formula; space group; theory; remark; result
cubic ZnRu2Nb; No. 225; vdW-DF-cx; -; "volume of the conventional unit cell 230.7 Å³; number of atoms in the cell 16"
trigonal Cu3O; No. 162; MACE-MPA-0 (machine-learned potential); -; "volume of the conventional unit cell (8 atoms) 88.49 Å³; volume per atom 11.06 Å³"
Nb3WO8; Pm-3m; HSE; -; "volume of the conventional unit cell (Z = 1) 119.8 Å³; volume per atom 9.987 Å³"
trigonal ScBSb2; No. 156; MACE-MPA-0 (machine-learned potential); doubtful: it relaxed to a cell whose proportions differ from the given one's by over 8%; volume of the conventional unit cell (4 atoms) 94.09 Å³
MoNi3Pd3; P63/m; r²SCAN; -; "volume of the conventional unit cell (Z = 2) 182.6 Å³; volume per atom 13.04 Å³"
trigonal HfSiCSn; No. 156; GGA-PBEsol; -; "volume of the conventional unit cell 73.43 Å³; number of formula units Z 1"
tetragonal In2PtSc3; No. 123; HISS; -; "volume of the conventional unit cell 125.4 Å³; number of atoms in the cell 6"
trigonal GaZn2Sc3; No. 164; DFT-LDA; -; volume of the conventional unit cell (Z = 1) 103.1 Å³